Task: estimate the r²SCAN result for Ga3Na4Ge3O12Cl sodalite.
Answer: electrons per atom (filled shells, Ga 4s) 0.5, band centre from the valence band top (filled shells, Ga 4s) -5.21 eV, electrons per atom (filled shells, Ga 4p) 0.8, band centre from the valence band top (filled shells, Ga 4p) -2.75 eV, electrons per atom (filled shells, Ge 4s) 0.5 and band centre from the valence band top (filled shells, Ge 4s) -6.35 eV

Task: estimate the r²SCAN result for Ga2Fe7Y3 (R-3m, No. 166).
Answer: electrons per atom (filled shells, Y 4d) 2.3, band centre from the Fermi level (filled shells, Y 4d) -1.83 eV, electrons per atom (filled shells, Fe 3d) 6.7, band centre from the Fermi level (filled shells, Fe 3d) -2.27 eV, electrons per atom (filled shells, Ga 4s) 1.2 and band centre from the Fermi level (filled shells, Ga 4s) -6.74 eV